{"formula": "trigonal MgB16N16", "sg": "P3m1, #156", "xc": "r²SCAN", "net moment [μB/formula unit]": 0.00}
{"formula": "tetragonal PdMgLaSi2", "sg": "I-4m2, #119", "xc": "r²SCAN", "net moment [μB/formula unit]": 0.00}
{"formula": "trigonal GaZnSbTe", "sg": "P3m1, #156", "xc": "r²SCAN+rVV10", "net moment [μB/formula unit]": 0.00}
{"formula": "tetragonal NbVO4", "sg": "P-4m2, #115", "xc": "PBEsol", "remark": "another spin order may be lower", "net moment [μB/formula unit]": 1.98}
{"formula": "CaFeIrGe2", "sg": "I-4m2", "xc": "BLYP", "remark": "other calculations of this phase find no net moment", "net moment [μB/formula unit]": 0.89}
{"formula": "Ti3Ir2CoAl3", "sg": "P-62m", "xc": "r²SCAN+SOC", "net moment [μB/formula unit]": 0.45}
{"formula": "hexagonal Sc2ZnSe4", "sg": "P63mc, #186", "xc": "r²SCAN+rVV10", "net moment [μB/formula unit]": 0.00}
{"formula": "tetragonal PdCoP", "sg": "P4/nmm, #129", "xc": "r²SCAN", "net moment [μB/formula unit]": 0.00}
{"formula": "tetragonal PbLaBa", "sg": "I4/mmm, #139", "xc": "r²SCAN", "net moment [μB/formula unit]": 0.00}
{"formula": "rhombohedral ZnSeF6", "sg": "R-3, #148", "xc": "r²SCAN+rVV10", "net moment [μB/formula unit]": 0.00}
{"formula": "tetragonal VEu2O4", "sg": "I4/mmm, #139", "xc": "r²SCAN", "net moment [μB/formula unit]": 15.00}
{"formula": "antiperovskite InCo3N", "xc": "WC", "net moment [μB/formula unit]": 2.59}
{"formula": "monoclinic Mo2HfO6", "sg": "P21/c, #14", "xc": "r²SCAN", "net moment [μB/formula unit]": 0.00}
{"formula": "cubic NiCr4AgSe8", "sg": "F-43m, #216", "xc": "OFR2", "remark": "doubtful; another spin order may be lower", "net moment [μB/formula unit]": 9.48}
{"formula": "monoclinic Mn2TaS6", "sg": "C2/m, #12", "xc": "LDA", "remark": "doubtful: the k-mesh, or the interpolation on it, may be too coarse; other calculations of this phase find no net moment", "net moment [μB/formula unit]": 5.18}
{"formula": "rhombohedral Mo2Rb3Br9", "sg": "R3m, #160", "xc": "r²SCAN+U+rVV10", "net moment [μB/formula unit]": 0.00}
{"formula": "MgCr2O4", "sg": "Fd-3m", "xc": "PBE", "net moment [μB/formula unit]": 0.00}
{"formula": "Zr2As2Te", "sg": "P4/nmm", "xc": "r²SCAN+rVV10", "net moment [μB/formula unit]": 0.00}
{"formula": "orthorhombic Sc3S", "sg": "Cmcm, #63", "xc": "r²SCAN", "remark": "the magnetic order is undecided", "net moment [μB/formula unit]": 0.00}
{"formula": "FeCoB2", "sg": "Amm2", "xc": "revPBE", "remark": "other calculations of this phase find no net moment", "net moment [μB/formula unit]": 0.92}
{"formula": "rhombohedral VScB2O6", "sg": "R-3, #148", "xc": "AK13", "net moment [μB/formula unit]": 2.0}
{"formula": "rhombohedral Sc2(CN2)3 (scandium carbodiimide)", "sg": "R32, #155", "xc": "r²SCAN", "net moment [μB/formula unit]": 0.00}
{"formula": "Ti3NbRu3Co", "sg": "Amm2", "xc": "r²SCAN", "remark": "another spin order may be lower", "net moment [μB/formula unit]": 1.70}
{"formula": "orthorhombic IrRuV", "sg": "Cmcm, #63", "xc": "r²SCAN", "net moment [μB/formula unit]": 0.00}